DFT results

Within r2SCAN meta-GGA, largely disordered SrTa on top of amorphous Al2O3 (remark: a learned potential made the glass) is found to have a work function of the parted electrode of 2.751 eV and a unrelaxed work of separation of 3.796 J/m².
Within r2SCAN+U, the (001) surface of orthorhombic calcium iron oxide (CaFe3O5) (space group No. 63) (CaO termination above O, from the bulk band edges) is found to have a surface ionization energy of 3.39 eV.
Within r2SCAN meta-GGA, tetragonal iron iridium boride (Fe3Ir5B2) (space group No. 127) is found to have a largest atomic moment of 3.51 μB, a magnetisation of 1.17 T, a size of the spin polarisation at Fermi level of 15 % and a lead of parallel spins over the best other order of 23 meV per magnetic atom.
Within r2SCAN shifted to the HSE06 gap, cubic sodium strontium manganese hydride (NaSr2MnH6) (space group No. 225) is found to have an onset of direct absorption at 10 per μm of 3.88 eV, a direct absorption at 589 nm of 0.00 per μm and an efficiency of an ideal solar cell 0.5 μm thick by direct absorption of 2.2 %.
monoclinic Fe4OF7 (space group No. 4) was studied in r2SCAN+U, where its mean Bader basin volume (Fe) equals 9.3 Å³, its mean Bader basin volume (O) equals 14.3 Å³ and its mean Bader basin volume (F) equals 13.1 Å³.
Within r2SCAN meta-GGA, tetragonal Fe-Co-Ga compound FeCoGa2 (space group No. 123) (remark: metallic, and in good metals electrons carry most of the heat) is found to have a bulk over shear modulus of 1.93, a longitudinal sound speed of 5.39 km/s, a transverse sound speed of 2.98 km/s, a mean sound speed of 3.32 km/s, a Debye temperature of 429 K and a minimum lattice thermal conductivity of 1.2 W/(m K).
Cmcm InBr(010) on P42/mnm GeO2(100) was studied in r2SCAN+rVV10 with HSE06 band edges, where its valence offset (film less substrate) equals 3.77 eV and its conduction offset (film less substrate) equals 1.33 eV.
Within r2SCAN meta-GGA, monoclinic yttrium scandium indium nitride (Y6ScInN8) (space group No. 10) is found to have a volume of 14.0 Å³/atom.
Be on Ga's site next to S on As's site in zinc-blende GaAs (space group F-43m) was studied in HSE06 hybrid DFT, where its binding energy (positive if they attract) (Be_Ga(-1) + S_As(+1) → Be_Ga–S_As(0)) equals 0.43 eV.
Within r2SCAN meta-GGA, orthorhombic Zr-Ga compound ZrGa (space group No. 63) is found to have a formation energy of -0.73 eV/atom.
Within PBEsol+DMFT at 600 K with a fixed double counting, paramagnetic, hexagonal Fe-Ga-Al compound FeGa2Al6 (space group No. 189) is found to have a paramagnet's gap by DMFT of 0.0 eV, a mass enhancement by DMFT of 1.50, an electronic heat capacity coefficient γ by DMFT, per formula unit of 15.0 mJ/(mol K²), a largest instantaneous local moment along one axis by DMFT of 1.65 μB and a paramagnet's largest lasting local moment along one axis by DMFT of 0.37 μB.
tetragonal BaSe2S (space group No. 113) (-3% uniaxial strain along [100]) was studied in PET-OMat-S (machine-learned potential), where its lowest optical phonon at the zone centre (negative if imaginary) equals 52.31 cm⁻¹.
A neutral gallium-on-iridium antisite in orthorhombic Zr-Ir-Ga compound ZrIrGa2 (space group No. 63) (32-atom cell, from the pure elements) was studied in PET-MAD-S 1.6 (machine-learned potential), where its formation energy equals 1.46 eV.
tetragonal Sc-Ti-Al compound Sc4TiAl3 (space group No. 123) was studied in r2SCAN + SOC, where its spin magnetisation equals 0.26 T.
tetragonal barium manganese phosphide (BaMn2P2) (space group No. 139) was studied in r2SCAN meta-GGA, where its energy above hull equals 0.0 meV/atom, its cohesive energy equals 4.10 eV/atom and its density equals 4.82 g/cm³.
Within r2SCAN meta-GGA, tetragonal Zr-Ta compound ZrTa (space group No. 129) (remark: metallic, and in good metals electrons carry most of the heat) is found to have an electronic thermal conductivity by Wiedemann Franz at 300 K of 18 W/(m K), a bulk over shear modulus of 2.49, a longitudinal sound speed of 4.15 km/s, a transverse sound speed of 2.12 km/s, a mean sound speed of 2.38 km/s, a Debye temperature of 258 K and a minimum lattice thermal conductivity of 0.62 W/(m K).
Within r2SCAN meta-GGA, orthorhombic barium strontium zinc oxide (BaSr2ZnO4) (space group No. 63) (remark: has imaginary modes) is found to have a most imaginary phonon frequency of -69 cm-1, a highest phonon frequency of 597 cm-1 and a highest longitudinal phonon frequency at gamma of 597 cm-1.
Within r2SCAN meta-GGA, orthorhombic Co-Ir compound CoIr2 (space group No. 71) is found to have an interband ε2 (3 eV) of 19 and an interband ε2 (5 eV) of 7.5.
Within r2SCAN+rVV10, a Bi2O3(010)/cubic LaAlO3(110) stack is found to have a work of separation of 0.81 J/m², a shortest distance across of 1.89 Å and an interface dipole of -1.07 eV.
Within r2SCAN meta-GGA, Y3PdZn3Ge2 (space group P-62m) is found to have an interband ε2 (3 eV) of 17 and an interband ε2 (5 eV) of 8.1.
a SrSb2O6(11-20)/SrMnO3(111) stack was studied in r2SCAN+rVV10, where its work of separation equals 2.58 J/m², its shortest distance across equals 1.85 Å and its interface dipole equals 2.19 eV.
Within r2SCAN meta-GGA, orthorhombic lanthanum indium silicide (La3InSi) (space group No. 42) is found to have an electrons per atom (filled shells, In 5p) of 2.2, a band centre from the Fermi level (filled shells, In 5p) of -1.30 eV, an electrons per atom (filled shells, Si 3p) of 3.0 and a band centre from the Fermi level (filled shells, Si 3p) of -1.69 eV.
hexagonal ordered Sr0.5Ca0.5As (space group No. 189) was studied in r2SCAN+rVV10, where its energy above hull equals 9 meV/atom, its cohesive energy equals 3.86 eV/atom and its density equals 4.07 g/cm³.
Within r2SCAN meta-GGA, monoclinic CsGd(NH2)4 (space group No. 9) is found to have a magnetic moment of 0.00 μB/atom.